DFT results

With DFT (PBEsol), we obtain for N3WY [Pmc21, no. 26] a unit cell volume (Z = 2) of 126.5 Å³.
With r2SCAN+D3(BJ), we obtain for LiCuS [Cmcm] a cell volume V of 170.0 Å³, a number of atoms in the cell of 12 and a volume per atom of 14.17 Å³.
Calculations on As2GaIn5P4 [P1, no. 1] with DFT (PBEsol) yield a cell volume of 303.6 Å³, a number of formula units Z of 1 and a volume per atom of 25.30 Å³.
With r2SCAN meta-GGA, we obtain for H12Mg3Ni2 [P-4m2, no. 115] a unit cell volume (Z = 1) of 126.1 Å³.
With DFT-LDA, we obtain for Mo2SSeTe2 [P3m1, no. 156] a unit cell volume (6 atoms) of 124.7 Å³.
Calculations on monoclinic barium carbonate with r2SCAN meta-GGA yield a volume of the unit cell (10 atoms) of 156.9 Å³.
Calculations on GdMn3O8Sr2 [P4/mmm, no. 123] with PBE+U yield a unit-cell volume of 180.9 Å³ and a number of formula units Z of 1.
With r2SCAN+rVV10, we obtain for Br2FInPb [Pmmn, no. 59] a unit cell volume of 286.9 Å³, a number of atoms in the cell of 10 and a volume per atom of 28.69 Å³.
With r2SCAN meta-GGA, we obtain for ScOsO4 [P2/c] a conventional cell volume of 136.4 Å³ and a number of formula units Z of 2.
Calculations on CuGa2Te4 [I-42m, no. 121] with PET-OMAD-S (machine-learned potential) yield a unit-cell volume of 393.3 Å³, a number of atoms in the cell of 14 and a volume per atom of 28.09 Å³.
With r2SCAN+U, we obtain for Ba3CoNb2O9 [P-3m1] a cell volume V of 206.1 Å³ and a number of formula units Z of 1.
Calculations on B2 zirconium cobalt with r2SCAN+rVV10 yield a conventional cell volume of 32.72 Å³ and a number of atoms in the cell of 2.
Calculations on Ag3KS2 [C2/m, no. 12] with r2SCAN meta-GGA yield a unit cell volume (Z = 4) of 535.0 Å³.
Calculations on P6Ta5 [P63/mcm, no. 193] with DFT (PBEsol) yield a volume of the unit cell of 359.0 Å³ and a number of formula units Z of 2.
With mBEEF, we obtain for NbIr [P4/mmm] a cell volume V of 30.71 Å³ and a number of atoms in the cell of 2.
With r2SCAN meta-GGA, we obtain for C2Cr4GaGe [P63/mmc, no. 194] a unit cell volume (Z = 2) of 192.0 Å³ and a volume per atom of 12.00 Å³.
Calculations on epsilon-vanadyl phosphate [Cc, no. 9] with r2SCAN meta-GGA yield a unit-cell volume (Z = 4) of 327.0 Å³.
With RPBE, we obtain for Ti2AlC MAX phase [P63/mmc] a volume of the conventional unit cell (8 atoms) of 114.2 Å³ and a volume per atom of 14.27 Å³.
With HSEsol, we obtain for zinc blende mercury telluride a volume of the conventional unit cell (Z = 4) of 271.7 Å³.
With HSE06 hybrid DFT, we obtain for Hg4S3Se5Zn4 [P1, no. 1] a cell volume V (16 atoms) of 396.6 Å³ and a volume per atom of 24.79 Å³.
With r2SCAN+rVV10, we obtain for ZnInGaS4 [I-4] a unit-cell volume (Z = 2) of 312.5 Å³ and a volume per atom of 22.32 Å³.
Calculations on RbK2Ag3Sb2 [R-3m] with rev-vdW-DF2 yield a conventional cell volume (hexagonal axes) of 761.9 Å³ and a number of atoms in the cell of 24.
With DFT (PBE), we obtain for S3Si2Te [C2, no. 5] a unit cell volume of 318.2 Å³ and a number of atoms in the cell of 12.
With r2SCAN+rVV10, we obtain for TlGa2PaCl8 [P2/m] a cell volume V (Z = 1) of 370.7 Å³.
With r2SCAN meta-GGA, we obtain for P5Ti4 [I4/m, no. 87] a volume of the unit cell (18 atoms) of 301.5 Å³.
With PET-MAD-S 1.6 (machine-learned potential), we obtain for CNSTl [Pbcm, no. 57] a unit cell volume (16 atoms) of 348.4 Å³ and a volume per atom of 21.78 Å³.
Calculations on Nb2O8RuTi [P2/m, no. 10] with DFT (PBE) yield a unit cell volume (Z = 1) of 137.0 Å³ and a volume per atom of 11.42 Å³.
With optB88-vdW, we obtain for Ag2AsCuS4 [I-4, no. 82] a unit cell volume of 343.9 Å³, a number of formula units Z of 2 and a volume per atom of 21.50 Å³.
With r2SCAN meta-GGA, we obtain for HfO7Rb2Si2 [P21/m, no. 11] a unit cell volume of 349.2 Å³ and a number of formula units Z of 2.
With HSE06 hybrid DFT, we obtain for Pd2Cu2Sn [I4mm] a volume of the unit cell of 151.0 Å³ and a number of atoms in the cell of 10.
Calculations on zinc blende indium antimonide [F-43m, no. 216] with r2SCAN meta-GGA yield a volume of the conventional unit cell (Z = 4) of 282.1 Å³.
Calculations on GaInNi4Zn2 [Pmmm, no. 47] with DFT (PBE) yield a volume of the conventional unit cell (8 atoms) of 105.7 Å³.